Formula  Space group  Case  Method  Result
Ca₃As₂F  C2/c, No. 15  -  hybrid DFT (HSE06)  theoretical minimum direct energy gap 1.62 eV; bandgap calculated with spin–orbit coupling (SOC) 1.43 eV
LiZr₂Co₄Pd₂In₃  Immm, No. 71  -  DFT (r2SCAN)  total magnetic moment per atom 0.0 μ_B/atom
2H-WSe₂  -  complex formed by nitrogen on the selenium site and phosphorus on the selenium site (N_Se–P_Se)  hybrid DFT (HSE06)  complex binding energy (energy cost of separating the pair) for N_Se[0] + P_Se[0] ⇌ (N_Se-P_Se)[0] 0.22 eV; complex binding energy (energy cost of separating the pair) for N_Se[0] + P_Se[-] ⇌ (N_Se-P_Se)[-] -0.01 eV
ZrPdCuAl  F4̄3m, No. 216  -  DFT (r2SCAN)  Zr 4d electron count per atom (filled states) 3.2; occupied Zr 4d band centre relative to E_F -2.56 eV; Pd 4d electron count per atom (filled states) 9.2; occupied Pd 4d band centre relative to E_F -3.84 eV; Cu 3d electron count per atom (filled states) 9.7; occupied Cu 3d band centre relative to E_F -3.27 eV